First-principles data

Compound & Symmetry & Theory & Remark & Total energy with respect to the P-62m structure [meV per atom] \\
\hline
AgZn$_5$ & P4/mmm & LAK & doubtful: it includes the strain energy of another functional's geometry & 38.80 \\